Computed values

Formula	Space group	Method	Remark	Result
HgGa2Se2	R-3m	r2SCAN+rVV10	-	net moment per formula unit 0.00 μB
ZnAlON	P41212	r2SCANh	-	total spin moment 0.00 μB/formula unit
As2O5 (arsenic pentoxide)	Pnma	DFT-HSE06	-	net magnetic moment 0.00 μB per formula unit
TmAuGa2	Cmcm	DFT-r2SCAN	4f moments left out	magnetic moment 0.00 μB/formula unit
Gd2Bi4O9	P42/mcm	DFT-r2SCAN	-	magnetic moment 0.00 μB/formula unit
MnNiF6	R-3	DFT-r2SCAN	-	total spin moment per formula unit 5.00 μB
YbNi	Pm-3m	r2SCAN+rVV10	-	magnetic moment 0.00 μB/formula unit
LaIr3In2	P6/mmm	DFT-r2SCAN	-	magnetic moment 0.00 μB/formula unit
Mg4CoIr6P6	Im-3m	DFT-r2SCAN	the magnetic order is undecided	total magnetic moment 1.38 μB per formula unit
Sr2CaP4	Fdd2	DFT-r2SCAN	-	total magnetic moment 0.00 μB per formula unit
Cu3Cr2F17	P2/c	r2SCAN+U+rVV10	-	net magnetic moment per f.u. 0.00 Bohr magnetons
CsHgInF6	Pmmm	r2SCAN+rVV10	-	total spin moment 0.00 μB/formula unit
Ba6Ni5O16	Cm	r2SCAN+U	the magnetic order is undecided	net magnetic moment per f.u. 4.00 Bohr magnetons
MnCoPd3Pt3	P-4m2	DFT-r2SCAN	another spin order may be lower	total spin moment 8.11 μB per formula unit
Ni2FeGa	P4/mmm	DFT-r2SCAN	-	total magnetization 3.9 μB per formula unit
FePt2Ni9	P4/mmm	DFT-r2SCAN	-	magnetic moment 10.58 μB per formula unit
CuMg2InSe4	I-4	r2SCAN+rVV10	-	magnetic moment 0.00 μB/formula unit
Ba2CaRuO6	Fm-3m	vdW-DF2	not the ground state	net magnetic moment per f.u. 1.97 Bohr magnetons
Fe3V5O12	R3	r2SCAN+U	-	net moment 0.00 μB/formula unit
B2 iron rhodium	Pm-3m	vdW-DF-cx	-	net magnetic moment 4.21 μB/formula unit
V2O3 (vanadium sesquioxide)	Cmc21	DFT-PBE	-	total spin moment 4.0 μB per formula unit
Li14Pt5B10C10	R-3m	r2SCAN+D4	-	magnetic moment per formula unit 0.00 μB
Mg2Mn2S3Se	R3m	DFT-HSE06	not the ground state	magnetic moment 10.0 μB/formula unit
HfNbSnB	P-6m2	DFT-r2SCAN	-	magnetic moment per formula unit 0.00 μB